First-principles data

Task: estimate the Stillinger-Weber (force field) result for monoclinic Zn2Hg2STe2Se (Pm).
Answer: conventional cell volume 217.8 Å³ and number of atoms in the cell 8